Task: estimate the r2SCAN+rVV10 result for Cs₆Po₂Se (space group Immm, #71).
Answer: distance to the next valence band 0.00 eV

Q: What does r2SCAN+rVV10 give for AgBaErTe₃ (space group Cmcm, #63)?
A: The distance to the next valence band is 0.01 eV.

Q: What does r2SCAN+rVV10 give for Ba₂P₂Si (space group P2₁/c, #14)?
A: The distance to the next valence band is 0.29 eV.

Q: What does r2SCAN+rVV10 give for Ag₂GeHgS₂Se₂ (space group C2, #5)?
A: The distance to the next valence band is 0.03 eV.

Task: estimate the r2SCAN+rVV10 result for Al₂K₃Sb₃ (space group Cmcm, #63).
Answer: distance to the next valence band 0.30 eV

Q: What does r2SCAN+rVV10 give for C₁₆H₆F₄N₄ (space group P2₁/c, #14)?
A: The distance to the next valence band is 0.00 eV.

Q: What does r²SCAN give for BaPtS₃ (space group P6₃/mmc, #194)?
A: The distance to the next valence band is 0.11 eV.

Q: What does r2SCAN+rVV10 give for Rb2NaScI6 (space group Fm-3m)?
A: The distance to the next valence band is 0.00 eV.

Q: What does r2SCAN+rVV10 give for TlMgBr2Cl (space group P4/mmm)?
A: The distance to the next valence band is 0.10 eV.

Q: What does r2SCAN+rVV10 give for CaCl₈Cs₃Tl₃ (space group R3̄m, #166)?
A: The distance to the next valence band is 0.03 eV.

Q: What does r2SCAN+rVV10 give for CsHfS₃ (space group C2/c, #15)?
A: The distance to the next valence band is 0.00 eV.

Q: What does r2SCAN+rVV10 give for CrO3 (space group P21/c)?
A: The distance to the next valence band is 0.00 eV.

Q: What does r2SCAN+rVV10 give for C₁₅H₁₄FNO₂ (space group C2, #5)?
A: The distance to the next valence band is 0.15 eV.

Task: estimate the r2SCAN+rVV10 result for Br₆Ga₂ScTl (space group R3, #146).
Answer: distance to the next valence band 0.70 eV

Q: What does r²SCAN give for As₃Ca₃OTa (space group Pnma, #62)?
A: The distance to the next valence band is 0.00 eV.

Q: What does r²SCAN give for BaGeB2Se6 (space group P1)?
A: The distance to the next valence band is 0.16 eV.

Q: What does r2SCAN+rVV10 give for C9H13N3O3 (space group P-1)?
A: The distance to the next valence band is 0.00 eV.

Q: What does r2SCAN+rVV10 give for Cl₆GaRb₅ (space group C2/m, #12)?
A: The distance to the next valence band is 1.10 eV.

Task: estimate the r2SCAN+rVV10 result for BaZnSn2S6 (space group C2/c).
Answer: distance to the next valence band 0.22 eV

Task: estimate the r2SCAN+rVV10 result for C₉H₁₁ClN₆O₂ (space group P2₁, #4).
Answer: distance to the next valence band 0.00 eV

Task: estimate the r2SCAN+rVV10 result for DyNd₂Rb₃Se₆ (space group C2/m, #12).
Answer: distance to the next valence band 0.00 eV

Task: estimate the r2SCAN+rVV10 result for Ge₂S₃ (space group Pnma, #62).
Answer: distance to the next valence band 0.11 eV

Q: What does r2SCAN+rVV10 give for Br₅FTl₆ (space group C2/m, #12)?
A: The distance to the next valence band is 0.41 eV.

Q: What does r²SCAN give for CeHf₇O₁₆ (space group P1̄, #2)?
A: The distance to the next valence band is 0.03 eV.

Task: estimate the r²SCAN result for Ba₃F₁₀Hf (space group Cmcm, #63).
Answer: distance to the next valence band 0.00 eV

Q: What does r²SCAN give for BaCaO₆SbY (space group F4̄3m, #216)?
A: The distance to the next valence band is 0.00 eV.

Q: What does r2SCAN+rVV10 give for Br₈CaNa₆ (space group Fm3̄m, #225)?
A: The distance to the next valence band is 0.00 eV.

Q: What does r²SCAN give for Ba₃CrN₄ (space group Pnma, #62)?
A: The distance to the next valence band is 0.00 eV.

Q: What does r²SCAN give for K2UO4 (space group I4/mmm)?
A: The distance to the next valence band is 0.24 eV.

Q: What does r²SCAN give for CeF₇Rb₃ (space group Cm, #8)?
A: The distance to the next valence band is 0.00 eV.

Q: What does r²SCAN give for CeF₅Li (space group I4₁/a, #88)?
A: The distance to the next valence band is 0.00 eV.

Q: What does r²SCAN give for AgBi₂S₅Sc (space group Cmc2₁, #36)?
A: The distance to the next valence band is 0.06 eV.